DFT results

[PET-OMat-S (machine-learned potential)] Ba2ZnS3 [Pnma]: unit cell volume (24 atoms) = 660.7 Å³